Calculated properties

Formula & Symmetry & Method & ρ$_{calc}$ [g/cm^3] & Energy above the convex hull of competing phases [meV/atom] & DOS at E$_F$ [per eV per atom] \\
\hline
AcHgBi$_2$ intermetallic & P4/nmm & GGA-PBEsol & 11.67 & 7 & 0.50 \\